Simulation summary

## C15H12N2O4 [P-1, triclinic]
DFT-r2SCAN results
r2SCAN gap without SOC: 1.95 eV

## RhAsS [P213]
DFT-r2SCAN results
r2SCAN gap without SOC: 1.42 eV
measured: RhAsS (phase not stated): band gap = 1.2 eV

## BaSnS3 [Cmcm, orthorhombic]
DFT-r2SCAN results
r2SCAN gap without SOC: 0.37 eV

## C10H16N4O2 [P-1, triclinic]
DFT-r2SCAN results
r2SCAN gap without SOC: 4.43 eV